Computed values

According to r²SCAN, W$_{2}$MnB$_{4}$ [Immm, orthorhombic] has a μ_0M (r2SCAN) of 0.00 T.